First-principles data

When BaAg2SiTeSe3 (space group Cm) is calculated with r²SCAN+rVV10, the Ag 4d orbital occupancy per atom is 9.9, the occupied Ag 4d band centre relative to the VBM is -4.26 eV, the Ba 5p orbital occupancy per atom is 6.0, the occupied Ba 5p band centre relative to the VBM is -13.82 eV, the Si 3p orbital occupancy per atom is 2.3 and the Te 5s orbital occupancy per atom is 1.8. When Ba5In2As6 (space group Pbam) is calculated with r²SCAN+rVV10, the Ba 5p orbital occupancy per atom is 6.0, the occupied Ba 5p band centre relative to the VBM is -13.38 eV, the In 5s orbital occupancy per atom is 1.1, the occupied In 5s band centre relative to the VBM is -5.94 eV, the In 5p orbital occupancy per atom is 1.9 and the As 4s orbital occupancy per atom is 1.7. When C6H24Br2N4O2 (space group P21/c) is calculated with r²SCAN+rVV10, the C 2p orbital occupancy per atom is 2.9, the occupied C 2p band centre relative to the VBM is -5.14 eV, the H 1s orbital occupancy per atom is 0.6, the occupied H 1s band centre relative to the VBM is -5.86 eV, the O 2p orbital occupancy per atom is 5.0 and the occupied O 2p band centre relative to the VBM is -3.83 eV. When Ba2AuHfTe5 (space group Cmc21) is calculated with r²SCAN+rVV10, the Ba 5p orbital occupancy per atom is 6.0, the occupied Ba 5p band center relative to the Fermi level is -13.34 eV, the Au 5d orbital occupancy per atom is 9.7, the occupied Au 5d band center relative to the Fermi level is -4.10 eV, the Hf 5d orbital occupancy per atom is 2.7 and the Te 5s orbital occupancy per atom is 1.8. We ran r²SCAN+rVV10 on C18H18N2O (space group P21) and found that its C 2p orbital occupancy per atom is 2.8, its occupied C 2p band centre relative to the VBM is -5.09 eV, its H 1s orbital occupancy per atom is 0.7, its occupied H 1s band centre relative to the VBM is -5.70 eV, its O 2p orbital occupancy per atom is 4.6 and its occupied O 2p band centre relative to the VBM is -4.36 eV. We ran DFT (r2SCAN) on Al2Te4O11 (space group P21/c) and found that its Al 3p orbital occupancy per atom is 0.7, its occupied Al 3p band centre relative to the VBM is -4.39 eV, its Te 5s orbital occupancy per atom is 1.4, its occupied Te 5s band centre relative to the VBM is -8.10 eV, its Te 5p orbital occupancy per atom is 1.9 and its occupied Te 5p band centre relative to the VBM is -4.32 eV. When CaYAuIn (space group P4mm) is calculated with DFT (r2SCAN), the Y 4d orbital occupancy per atom is 2.1, the occupied Y 4d band center relative to the Fermi level is -2.41 eV, the Au 5d orbital occupancy per atom is 9.7, the occupied Au 5d band center relative to the Fermi level is -4.85 eV, the In 5s orbital occupancy per atom is 1.4 and the occupied In 5s band center relative to the Fermi level is -5.35 eV. We ran r²SCAN+rVV10 on C16H16N2O4Se (space group C2/c) and found that its N 2p orbital occupancy per atom is 3.5, its occupied N 2p band centre relative to the VBM is -5.01 eV, its Se 4p orbital occupancy per atom is 3.9 and its occupied Se 4p band centre relative to the VBM is -1.96 eV. When DyNi2Ga3 (space group P6/mmm) is calculated with DFT (r2SCAN), the Ga 4p orbital occupancy per atom is 2.4 and the occupied Ga 4p band center relative to the Fermi level is -3.87 eV. We ran r²SCAN+rVV10 on PuSn2Sb (space group P4/mmm) and found that its Pu 6d orbital occupancy per atom is 2.6, its occupied Pu 6d band center relative to the Fermi level is -4.00 eV, its Pu 5f orbital occupancy per atom is 5.7, its occupied Pu 5f band center relative to the Fermi level is -0.79 eV, its Sn 5s orbital occupancy per atom is 1.4 and its occupied Sn 5s band center relative to the Fermi level is -7.04 eV. We ran DFT (r2SCAN) on Ti3GeO (space group Cmcm) and found that its O 2p orbital occupancy per atom is 4.9 and its occupied O 2p band center relative to the Fermi level is -7.51 eV. When Rh6Sn3B2Bi2 (space group P-62m) is calculated with DFT (r2SCAN), the B 2p orbital occupancy per atom is 2.3, the occupied B 2p band center relative to the Fermi level is -4.90 eV, the Bi 6s orbital occupancy per atom is 1.8, the occupied Bi 6s band center relative to the Fermi level is -11.27 eV, the Bi 6p orbital occupancy per atom is 3.0 and the occupied Bi 6p band center relative to the Fermi level is -3.69 eV. We ran r²SCAN+rVV10 on (O2)Bi2F6 (space group Cmce) and found that its Bi 6s orbital occupancy per atom is 1.8, its occupied Bi 6s band centre relative to the VBM is -7.00 eV, its Bi 6p orbital occupancy per atom is 1.0, its occupied Bi 6p band centre relative to the VBM is -3.46 eV, its O 2p orbital occupancy per atom is 3.7 and its occupied O 2p band centre relative to the VBM is -5.00 eV. When Zr3Co8Ga (space group R3m) is calculated with DFT (r2SCAN), the Zr 4d orbital occupancy per atom is 3.2, the occupied Zr 4d band center relative to the Fermi level is -2.70 eV, the Co 3d orbital occupancy per atom is 7.8, the occupied Co 3d band center relative to the Fermi level is -2.49 eV, the Ga 4s orbital occupancy per atom is 1.3 and the occupied Ga 4s band center relative to the Fermi level is -7.27 eV. When Sr2PbUS6 (space group R3) is calculated with r²SCAN+rVV10, the S 3p orbital occupancy per atom is 4.7 and the occupied S 3p band centre relative to the VBM is -2.07 eV. When YRh2Ge2 (space group P4/nmm) is calculated with DFT (r2SCAN), the Y 4d orbital occupancy per atom is 1.9, the occupied Y 4d band center relative to the Fermi level is -2.64 eV, the Rh 4d orbital occupancy per atom is 8.4, the occupied Rh 4d band center relative to the Fermi level is -2.95 eV, the Ge 4s orbital occupancy per atom is 1.3 and the occupied Ge 4s band center relative to the Fermi level is -9.42 eV.